{"formula": "V2CN", "sg": "#166", "xc": "GGA-PBE", "unit cell volume (hexagonal axes) [Å³]": 106.5, "number of formula units Z": 3}
{"formula": "zincblende CdTe", "xc": "OFR2", "unit cell volume (8 atoms) [Å³]": 273.9, "volume per atom [Å³]": 34.23}